Computed values

ZnSiAs2 (110)/MgGeP2 (110) heterostructure
functional: r2SCAN+rVV10
remark: not checked against measurements
valence offset (film less substrate): 0.65 eV
conduction offset (film less substrate): 0.29 eV

CaGeN2 (001)/ZnGeP2 (100) heterostructure
functional: r2SCAN+rVV10 with HSE06 band edges
valence offset (film less substrate): -1.30 eV
conduction offset (film less substrate): 0.85 eV

BeO2H2 (001)/Ge (100) heterostructure
functional: r2SCAN+rVV10 with HSE06 band edges
valence offset (film less substrate): -4.99 eV
conduction offset (film less substrate): 1.95 eV

ZnAl2Te4 (100)/CaHBr (001) heterostructure
functional: r2SCAN+rVV10 with HSE06 band edges
valence offset (film less substrate): 1.27 eV
conduction offset (film less substrate): -1.68 eV

BaSiF6 (11-20)/Cs2SnCl6 (111) heterostructure
functional: r2SCAN+rVV10 with HSE06 band edges
valence offset (film less substrate): -2.10 eV
conduction offset (film less substrate): 4.29 eV

ferroelectric orthorhombic ZrO2 (210)/Zn2PN3 (100) heterostructure
functional: r2SCAN+rVV10 with HSE06 band edges
valence offset (film less substrate): -1.59 eV
conduction offset (film less substrate): -0.297 eV

BaSe3 (001)/CaO (100) heterostructure
functional: r2SCAN+rVV10 with HSE06 band edges
valence offset (film less substrate): -0.53 eV
conduction offset (film less substrate): -3.98 eV

I-42d CuInS2(101) on I-42d CuAlSe2(101), fit 3
functional: r2SCAN+rVV10 with HSE06 band edges
remark: this method missed its lab check
valence offset (film less substrate): 0.33 eV
conduction offset (film less substrate): -0.79 eV

Pnma Ba3GeO(010) on I41/a CaWO4(001)
functional: r2SCAN+rVV10 with HSE06 band edges
valence offset (film less substrate): 5.07 eV
conduction offset (film less substrate): 0.07 eV

YNiBi (110)/SnO2 (100) heterostructure
functional: r2SCAN+rVV10 with HSE06 band edges
valence offset (film less substrate): 3.48 eV
conduction offset (film less substrate): 0.845 eV

PbTi3O7 (001)/SrTiN2 (001) heterostructure
functional: r2SCAN+rVV10 with HSE06 band edges
valence offset (film less substrate): -1.41 eV
conduction offset (film less substrate): -0.04 eV

Na3AgO2 (001)/CaTiO3 (010) heterostructure
functional: r2SCAN+rVV10 with HSE06 band edges
valence offset (film less substrate): 0.750 eV
conduction offset (film less substrate): -0.882 eV

BiOF (001)/GaP (110) heterostructure
functional: r2SCAN+rVV10 with HSE06 band edges
valence offset (film less substrate): -3.02 eV
conduction offset (film less substrate): -1.03 eV

LaSeF (0001)/DyCl3 (010) heterostructure
functional: r2SCAN+rVV10 with HSE06 band edges
remark: 4f levels left out
valence offset (film less substrate): 4.00 eV
conduction offset (film less substrate): 1.66 eV

CaP (10-10)/trigonal Si3N4 (10-10) heterostructure
functional: r2SCAN+rVV10 with HSE06 band edges
valence offset (film less substrate): 1.54 eV
conduction offset (film less substrate): -3.58 eV

TiO2 (110) (P4_2/mnm)/MgSe2 (110) heterostructure, fit 2
functional: r2SCAN+rVV10 with HSE06 band edges
valence offset (film less substrate): -1.94 eV
conduction offset (film less substrate): -1.23 eV

P63/mmc MoS2(0001) on Fm-3m PbTe(100)
functional: r2SCAN+rVV10 with HSE06 band edges
valence offset (film less substrate): -0.823 eV
conduction offset (film less substrate): 0.238 eV

In4Sn3O12 (001)/Y6WO12 (10-11) heterostructure
functional: r2SCAN+rVV10 with HSE06 band edges
valence offset (film less substrate): -0.50 eV
conduction offset (film less substrate): -2.14 eV

KNO3 (11-20)/CdTe (110) heterostructure
functional: r2SCAN+rVV10 with HSE06 band edges
valence offset (film less substrate): -3.41 eV
conduction offset (film less substrate): 0.357 eV

CsCl (110)/Sr3GeO (100) heterostructure
functional: r2SCAN+rVV10 with HSE06 band edges
valence offset (film less substrate): -5.56 eV
conduction offset (film less substrate): 0.371 eV

TiNiSn (110)/GeS (001) heterostructure
functional: r2SCAN+rVV10 with HSE06 band edges
valence offset (film less substrate): 0.0691 eV
conduction offset (film less substrate): -1.02 eV

I-42d CuInTe2(110) on F-43m InAs(110)
functional: r2SCAN+rVV10 with HSE06 band edges
valence offset (film less substrate): 0.179 eV
conduction offset (film less substrate): 0.719 eV

P63mc GaN(0001)A on P-3m1 HfS2(0001)
functional: r2SCAN+rVV10 with HSE06 band edges
valence offset (film less substrate): -1.41 eV
conduction offset (film less substrate): -0.0613 eV

SrSe (100)/Te (10-10) heterostructure
functional: r2SCAN+rVV10 with HSE06 band edges
valence offset (film less substrate): -0.82 eV
conduction offset (film less substrate): 1.71 eV

hexagonal MoTe2 (0001)/BAs (111)B heterostructure
functional: r2SCAN+rVV10 with HSE06 band edges
valence offset (film less substrate): -0.28 eV
conduction offset (film less substrate): -0.83 eV

I-42m Cu2CdSiTe4(001) on P212121 As2O5(100)
functional: r2SCAN+rVV10 with HSE06 band edges
valence offset (film less substrate): 2.69 eV
conduction offset (film less substrate): 0.04 eV

rhombohedral Al2O3 (01-12)/SrZnF4 (101) heterostructure
functional: r2SCAN+rVV10 with HSE06 band edges
valence offset (film less substrate): 2.10 eV
conduction offset (film less substrate): 2.64 eV

I-42d CuGaS2(110) on C2/m As2Te3(001)
functional: r2SCAN+rVV10 with HSE06 band edges
valence offset (film less substrate): -0.566 eV
conduction offset (film less substrate): 0.952 eV

AlSb (110)/InP (110) heterostructure
functional: r2SCAN+rVV10 with HSE06 band edges
valence offset (film less substrate): 0.74 eV
conduction offset (film less substrate): 0.91 eV

Bi2Se3 (0001)/TlInTe2 (100) heterostructure, fit 2
functional: r2SCAN+rVV10 with HSE06 band edges
valence offset (film less substrate): -0.352 eV
conduction offset (film less substrate): -1.04 eV

HfS2 (0001)/Ag3PS4 (010) heterostructure
functional: r2SCAN+rVV10 with HSE06 band edges
valence offset (film less substrate): -1.22 eV
conduction offset (film less substrate): -1.67 eV

LiCl (100)/Mg2Ge (110) heterostructure, fit 2
functional: r2SCAN+rVV10 with HSE06 band edges
valence offset (film less substrate): -4.31 eV
conduction offset (film less substrate): 3.16 eV